Simulation summary

Formula, Space group, Theory, Unit cell volume (14 atoms) [Å³]
Al2Hg2Ni3, "I4/mmm, tetragonal", r²SCAN, 199.6